| formula | space group | theory | result |
|---|---|---|---|
| 2H-gallium(III) antimonide | - | r2SCAN meta-GGA | unit cell volume (4 atoms) 115.3 Å³; volume per atom 28.82 Å³ |
| Co2Cr3O12 | P21/c | r2SCAN meta-GGA | unit cell volume (Z = 4) 856.1 Å³ |
| NbPdGa | Fmm2 | DFT (PBEsol) | unit cell volume 182.6 Å³; number of atoms in the cell 12; volume per atom 15.22 Å³ |
| CaVNO2 | I4/mcm | r2SCAN meta-GGA | unit cell volume (20 atoms) 213.1 Å³ |